Calculated properties

1. orthorhombic WMoB (space group Fmmm): r2SCAN Im ε_inter at ħω = 3 eV 19, Im ε_inter at ħω = 5 eV 15
2. cubic ThNi4Cd (space group F-43m): r2SCAN Im ε_inter at ħω = 3 eV 13, Im ε_inter at ħω = 5 eV 12
3. Zr2CuAs3 (space group P-4m2): r2SCAN Im ε_inter at ħω = 0.5 eV 22, Im ε_inter at ħω = 0.75 eV 26, Im ε_inter at ħω = 1 eV 32, Im ε_inter at ħω = 1.25 eV 23, Im ε_inter at ħω = 1.5 eV 23, Im ε_inter at ħω = 2 eV 18
4. hexagonal VMnB (space group P-62m): r2SCAN Im ε_inter at ħω = 3 eV 25, Im ε_inter at ħω = 5 eV 11
5. trigonal ordered LaNi2Ga0.5Al0.5 (space group P-3m1): r2SCAN Im ε_inter at ħω = 0.5 eV 48, Im ε_inter at ħω = 0.75 eV 32, Im ε_inter at ħω = 1 eV 25, Im ε_inter at ħω = 1.25 eV 21, Im ε_inter at ħω = 1.5 eV 18, Im ε_inter at ħω = 2 eV 18
6. tetragonal indium monotelluride: r2SCAN+rVV10 Im ε_inter at ħω = 3 eV 22, Im ε_inter at ħω = 5 eV 9.4
7. tetragonal TaPd6In (space group P4/mmm): r2SCAN Im ε_inter at ħω = 3 eV 19, Im ε_inter at ħω = 5 eV 6.9
8. tetragonal Au4InSnSb2 (space group I4/mmm): r2SCAN Im ε_inter at ħω = 3 eV 6.1, Im ε_inter at ħω = 5 eV 3.2
9. La2RhCu (space group Amm2): r2SCAN Im ε_inter at ħω = 0.5 eV 68, Im ε_inter at ħω = 0.75 eV 44, Im ε_inter at ħω = 1 eV 23, Im ε_inter at ħω = 1.25 eV 16, Im ε_inter at ħω = 1.5 eV 20, Im ε_inter at ħω = 2 eV 19
10. hexagonal YZr2Cu6 (space group P6/mmm): r2SCAN Im ε_inter at ħω = 0.5 eV 88, Im ε_inter at ħω = 0.75 eV 64, Im ε_inter at ħω = 1 eV 47, Im ε_inter at ħω = 1.25 eV 41, Im ε_inter at ħω = 1.5 eV 30, Im ε_inter at ħω = 2 eV 14
11. monoclinic HfRhPt4 (space group C2/m): r2SCAN Im ε_inter at ħω = 3 eV 16, Im ε_inter at ħω = 5 eV 10
12. La4Sb2AsS (space group P2/m): r2SCAN+rVV10 Im ε_inter at ħω = 3 eV 9.0, Im ε_inter at ħω = 5 eV 7.6
13. tetragonal CaLa3Ag4 (space group P4/mmm): r2SCAN Im ε_inter at ħω = 0.5 eV 64, Im ε_inter at ħω = 0.75 eV 38, Im ε_inter at ħω = 1 eV 30, Im ε_inter at ħω = 1.25 eV 16, Im ε_inter at ħω = 1.5 eV 12, Im ε_inter at ħω = 2 eV 11
14. monoclinic La3Pt4As2 (space group C2/m): r2SCAN Im ε_inter at ħω = 0.5 eV 30, Im ε_inter at ħω = 0.75 eV 28, Im ε_inter at ħω = 1 eV 25, Im ε_inter at ħω = 1.25 eV 22, Im ε_inter at ħω = 1.5 eV 20, Im ε_inter at ħω = 2 eV 17
15. orthorhombic MoMn2B4 (space group Immm): r2SCAN Im ε_inter at ħω = 0.5 eV 48, Im ε_inter at ħω = 0.75 eV 36, Im ε_inter at ħω = 1 eV 32, Im ε_inter at ħω = 1.25 eV 29, Im ε_inter at ħω = 1.5 eV 27, Im ε_inter at ħω = 2 eV 22
16. tetragonal InGa2Te4 (space group I-42m): r2SCAN+rVV10 Im ε_inter at ħω = 0.5 eV 3.8, Im ε_inter at ħω = 0.75 eV 5.6, Im ε_inter at ħω = 1 eV 3.1, Im ε_inter at ħω = 1.25 eV 5.1, Im ε_inter at ħω = 1.5 eV 1.8, Im ε_inter at ħω = 2 eV 2.1
17. monoclinic PtCuGa (space group C2/m): r2SCAN Im ε_inter at ħω = 3 eV 9.9, Im ε_inter at ħω = 5 eV 7.6
18. orthorhombic Ca7Ag2Au2 (space group Imm2): r2SCAN Im ε_inter at ħω = 0.5 eV 65, Im ε_inter at ħω = 0.75 eV 42, Im ε_inter at ħω = 1 eV 31, Im ε_inter at ħω = 1.25 eV 24, Im ε_inter at ħω = 1.5 eV 19, Im ε_inter at ħω = 2 eV 7.5
19. Mn2FeB2 (space group Cmmm): r2SCAN Im ε_inter at ħω = 0.5 eV 54, Im ε_inter at ħω = 0.75 eV 49, Im ε_inter at ħω = 1 eV 44, Im ε_inter at ħω = 1.25 eV 39, Im ε_inter at ħω = 1.5 eV 32, Im ε_inter at ħω = 2 eV 20
20. rhombohedral Ti2Rh2In3 (space group R-3m): r2SCAN Im ε_inter at ħω = 3 eV 16, Im ε_inter at ħω = 5 eV 10
21. Pd8Au2Te (space group Immm): r2SCAN Im ε_inter at ħω = 0.5 eV 89, Im ε_inter at ħω = 0.75 eV 57, Im ε_inter at ħω = 1 eV 41, Im ε_inter at ħω = 1.25 eV 33, Im ε_inter at ħω = 1.5 eV 28, Im ε_inter at ħω = 2 eV 16
22. rhombohedral ThNi2Zn (space group R-3m): r2SCAN Im ε_inter at ħω = 3 eV 11, Im ε_inter at ħω = 5 eV 8.1
23. tetragonal SrAu9Zn2 (space group I41/amd): r2SCAN Im ε_inter at ħω = 0.5 eV 162, Im ε_inter at ħω = 0.75 eV 66, Im ε_inter at ħω = 1 eV 42, Im ε_inter at ħω = 1.25 eV 25, Im ε_inter at ħω = 1.5 eV 16, Im ε_inter at ħω = 2 eV 6.7
24. tetragonal Sc4Co3Pd (space group P4/mmm): r2SCAN Im ε_inter at ħω = 3 eV 14, Im ε_inter at ħω = 5 eV 8.6